Q: What does r2SCAN give for the manganese germanide Mn5Ge3 (P63/mcm) (temperature: 600 K)?
A: The median free path (heat carriers) is 4.4 nm, the median speed (heat carriers) is 2.4 km/s and the median lifetime (heat carriers) is 2.2 ps.

Q: What does r2SCAN+rVV10 give for the gallium chromium sulfide Ga2CrS4 (P-1) (temperature: 300 K)?
A: The median free path (heat carriers) is 37 nm, the median speed (heat carriers) is 2.5 km/s and the median lifetime (heat carriers) is 14 ps.